DFT results

monoclinic ordered Ge₁.₅Si₁.₅N₄ (Cc) / PET-OMAD-S+D3(BJ) (machine-learned potential) / unit cell volume (56 atoms) 632.9 Å³